DFT results

formula	space group	functional	result
Pu2BiSb	P4/mmm, No. 123	GGA-PBEsol	unit cell volume (Z = 1) 120.9 Å³
EuSnSeTe	R-3m	PET-OMat-S (machine-learned potential)	cell volume (hexagonal axes) 759.7 Å³; number of atoms in the cell 24
LiMn2Ga	P4/mmm, No. 123	r²SCAN	cell volume (Z = 1) 57.76 Å³
La9ThAl2N5	P4/mmm, No. 123	GGA-PBEsol	volume of the unit cell 393.2 Å³; number of atoms in the cell 17; volume per atom 23.13 Å³